hybrid DFT (HSE06) predicts that antisite Na on the Mg sublattice in Na4MgTeO6 in C2, #5 (remark: further charges may be stable) has a trap level Et − Ev (0/-1) of 1.04 eV and a trap depth Ec − Et (0/-1) of 3.57 eV. hybrid DFT (HSE06) predicts that a W-for-Ta substitution in M-type TbTaO4 (remark: further charges may be stable; 4f levels left out) has a trap level Et − Ev (+1/0) of 3.74 eV, a trap depth Ec − Et (+1/0) of 1.97 eV, a trap level Et − Ev (0/-1) of 4.52 eV, a trap depth Ec − Et (0/-1) of 1.18 eV, a trap level Et − Ev (-1/-3) of 5.53 eV and a trap depth Ec − Et (-1/-3) of 0.18 eV. hybrid DFT (HSE06) gives interstitial Pt in MgO in Fm-3m, #225 (remark: further charges may be stable) a trap level Et − Ev (+4/+2) of 0.56 eV, a trap depth Ec − Et (+4/+2) of 5.98 eV, a trap level Et − Ev (+2/+1) of 2.49 eV, a trap depth Ec − Et (+2/+1) of 4.05 eV, a trap level Et − Ev (+1/0) of 2.71 eV and a trap depth Ec − Et (+1/0) of 3.83 eV. hybrid DFT (HSE06) gives a Cr-for-La substitution in La4SiO8 in Pnma, #62 (4c lattice site at (0.01, 0.25, 0.01) in reduced coordinates) a trap level Et − Ev (0/-1) of 3.00 eV, a trap depth Ec − Et (0/-1) of 2.70 eV, a trap level Et − Ev (-1/-2) of 5.35 eV, a trap depth Ec − Et (-1/-2) of 0.35 eV, a trap level Et − Ev (-2/-3) of 5.60 eV and a trap depth Ec − Et (-2/-3) of 0.10 eV. hybrid DFT (HSE06) predicts that K on Ba's site in BaCa2Si3O9 in P-1 (remark: further charges may be stable) has a trap level Et − Ev (+1/0) of 0.49 eV, a trap depth Ec − Et (+1/0) of 6.02 eV, a trap level Et − Ev (0/-1) of 0.93 eV and a trap depth Ec − Et (0/-1) of 5.58 eV. hybrid DFT (HSE06) predicts that a Co-for-Al substitution in a-O0.625Al0.25Si0.125 (mean across sites) (remark: this method failed its lab check; a learned potential made the glass; HSE06 spreads holes too much in silica; often metastable) has a trap level Et − Ev (-1/-2) of 6.03 eV and a trap depth Ec − Et (-1/-2) of -0.29 eV. r2SCAN with HSE06 band edges gives an Al-for-Ti substitution in Zr3TiO8 in I-42m, #121 a trap level Et − Ev (+1/-1) of 0.95 eV and a trap depth Ec − Et (+1/-1) of 4.18 eV. DD-RSH-CAM gives a Sb-for-Ge substitution in Zn2Ge2As3P in C2, #5 a trap level Et − Ev (+1/0) of 1.34 eV and a trap depth Ec − Et (+1/0) of 0.13 eV.